DFT results

According to r²SCAN with HSE06 band edges, a Br atom occupying a Se lattice site (BrSe) in ullmannite-type IrSbSe [P2₁3] (remark: further charges may be stable) has a (+/0) donor level above the valence band of 1.87 eV and a (+/0) donor level below the conduction band of 0.04 eV.
At the HSE06 level, interstitial Cu in TeSe2 [R-3m] shows a (+/0) donor level above the valence band of 0.41 eV and a (+/0) donor level below the conduction band of 0.00 eV.